DFT results

Calculations on hexagonal Li8SiO6 (P6_3cm, no. 185) with r2SCAN meta-GGA yield an average QTAIM atomic volume of Li of 2.9 Å^3, an average QTAIM atomic volume of Si of 2.8 Å^3 and an average QTAIM atomic volume of O of 17.8 Å^3.

Calculations on monoclinic KLiPbO3 (P2_1/m, no. 11) with r²SCAN shifted to the HSE06 gap yield a static refractive index n(0) of 1.92, an optical permittivity ε_opt of 3.68, a refractive index at a wavelength of 589 nm of 2.00, a Δn (long-wavelength limit) of 0.159, a birefringence Δn at 589 nm of 0.181 and an Abbe coefficient of 13.

Calculations on tetragonal Sc3IrRhGe (I4/mmm, no. 139) with r2SCAN meta-GGA yield a mean atomic volume of 17 Å3/atom.

With r2SCAN meta-GGA, we obtain for tetragonal Zr4PdZn3 (P4/mmm, no. 123) a mean atomic volume of 18 Å3/atom.

With r2SCAN meta-GGA, we obtain for monoclinic CrVSe3 (P2_1/m, no. 11) a me* at 2° from [10−1] of 0.93 m₀, a me* along b of 2.2 m₀ and a me* at 21° from [101] of 7.2 m₀.

With r2SCAN meta-GGA, we obtain for orthorhombic Y3Zn8 (Immm, no. 71) a number of electrons in occupied 4d states per Y atom of 2.7, a DOS-weighted average of E − EF over occupied Y 4d states of -1.89 eV, a number of electrons in occupied 3d states per Zn atom of 10 and a DOS-weighted average of E − EF over occupied Zn 3d states of -7.34 eV.

Calculations on triclinic Cu2MnAsO6 (P1, no. 1) with r²SCAN+U yield a saturation magnetization of 0.46 T.

With r2SCAN meta-GGA, we obtain for SnNb(PO4)2 (C2/m) a bulk/shear modulus ratio of 1.94, a longitudinal sound velocity vL of 5.38 km s⁻¹, a transverse wave speed cT of 2.97 km s⁻¹, an average sound velocity of 3.31 km s⁻¹, a Debye temperature of 412 K and a minimum lattice thermal conductivity of 1.1 W m-1 K-1.